First-principles data

Q: What does r²SCAN+rVV10 on a learned potential's paths give for Se_i migration in NaCl-type BaSe (path: the easiest that leads in all three directions)?
A: The E_m (3D) is 0.30 eV.

Task: estimate the r²SCAN on a learned potential's paths result for B vacancy (Vac_B) diffusion in B2GeMg2Rh5 (space group No. 127) (path: the easiest that leads in all three directions).
Answer: E_m (3D) 3.56 eV

Q: What does r²SCAN+rVV10 on a learned potential's paths give for Ba vacancy (Vac_Ba) diffusion in Ba4S5Sn (space group No. 79) (ion charge: 2, path: the easiest that leads in all three directions)?
A: The E_m (3D) is 1.27 eV.